1. YbNa₂P₂O₇ (P-1): r2SCAN + spin-orbit coupling r2SCAN gap with the coupling 0.00 eV
2. TaVGa (Imma), +1% biaxial strain in the (100) plane: r2SCAN meta-GGA volume 15.3 Å³ per atom
3. NpSrKCl₆ (P-31c): r2SCAN+U formation energy -2.49 eV per atom
4. bilayer with PtTeSe on top of MoSSe: HSE06 with r2SCAN's spin-orbit shift calculated lower sheet's gap 1.94 eV, calculated upper sheet's gap 1.13 eV
5. GaZn₄Ba₂Si₃ (P-4m2): r2SCAN meta-GGA field gradient Vzz (Ba) 4.77 ×10²¹ V/m², field gradient's asymmetry (Ba) 0.42, quadrupole coupling size (Ba) 27.2 MHz, highest NQR line (Ba) 14.0 MHz, field gradient Vzz (Ga) -10.4 ×10²¹ V/m², field gradient's asymmetry (Ga) 0.00
6. CuPd₅Mg₄ (P4/mmm): r2SCAN meta-GGA mean Bader basin volume (Mg) 5.4 Å³, mean Bader basin volume (Pd) 23.5 Å³, mean Bader basin volume (Cu) 12.2 Å³
7. GaAu₅Sr (I-4m2): r2SCAN meta-GGA mean interband ε2 from 800 to 2500 nm 47
8. SrPt2CuGa (I-4m2): r2SCAN meta-GGA mean Bader basin volume (Sr) 17.6 Å³, mean Bader basin volume (Pt) 25.3 Å³, mean Bader basin volume (Cu) 13.9 Å³, mean Bader basin volume (Ga) 14.7 Å³
9. In₂AgAsS₂ (I-4m2): HSE06 + spin-orbit coupling undoped Seebeck coefficient (600 K) -446 μV/K, undoped Seebeck coefficient (900 K) -298 μV/K
10. KI₄ (P1): r2SCAN+rVV10 volume 44.9 Å³ per atom
11. ZrHfCGe (P-6m2), tungsten substitutional on zirconium, on 1 of 8 sublattice sites: r2SCAN meta-GGA density of states within about 0.4 eV of the Fermi level 0.381 states/eV per atom
12. C₁₀H₂₀CaN₂O₈S₂ (P-1): r2SCAN+rVV10 elastic constant (C24) -15.9 GPa, elastic constant (C25) -4.3 GPa, elastic constant (C26) -5.4 GPa, elastic constant (C34) -17.3 GPa, elastic constant (C35) -19.3 GPa, elastic constant (C36) 4.6 GPa
13. hexagonal BN, (0001) in-plane biaxial strain of -4.5%, no out-of-plane cell relaxation: r2SCAN+rVV10 (remark: doubtful) hole mass (harmonic mean over directions) 0.978 m_e
14. BiK₃O₃ (I-43m): r2SCAN meta-GGA formation energy -1.52 eV per atom
15. CoBaLiH₆ (F-43m): HSE06 hybrid DFT formation energy -0.42 eV per atom
16. Co₃Hf₂Si₄ (Cmce): r2SCAN meta-GGA electrons per atom (filled shells, Hf 5d) 3.3, band centre from the Fermi level (filled shells, Hf 5d) -3.13 eV, electrons per atom (filled shells, Co 3d) 8.0, band centre from the Fermi level (filled shells, Co 3d) -2.10 eV, electrons per atom (filled shells, Si 3p) 2.9, band centre from the Fermi level (filled shells, Si 3p) -4.39 eV
17. InAgTe₂ (I-42m): r2SCAN meta-GGA calculated smallest direct gap 1.394 eV [observed: InAgTe2 (I-42d): smallest direct gap 1.12 eV (300 K, absorption)]
18. Ca2Pd4CuGa3 (P-4m2): r2SCAN meta-GGA nearest neighbours (Pd–Ga) 2.47 Å, nearest neighbours (Pd–Cu) 2.55 Å, nearest neighbours (Ca–Pd) 3.09 Å
19. ScBiO₃ (Pcca): r2SCAN shifted to the HSE06 gap refractive index at long wavelengths 2.16, electronic permittivity 4.65, refractive index at 589 nm 2.22, birefringence at long wavelengths 0.095, birefringence at 589 nm 0.108, Abbe number 24
20. V₂NiSe₆ (C2/m), nanosheet, 2-layer-thick film: r2SCAN+D3(BJ) cleavage energy 0.51 J/m²
21. SmK₂P₂S₇ (C2): HSE06 hybrid DFT (remark: 4f levels left out) calculated band gap 3.33 eV
22. MoLi₂O₃ (C2/m): r2SCAN+U shifted to the HSE06 gap refractive index at 589 nm (at 5° from c) 2.15, refractive index at 589 nm (nearly perpendicular to the bc plane) 2.43, refractive index at 589 nm (along b) 2.46
23. La₃Ge₅ (P-62c): r2SCAN meta-GGA formation energy -0.85 eV per atom
24. CrMnSr₂N₄ (Pmmn): HSE06 hybrid DFT calculated least direct gap 1.67 eV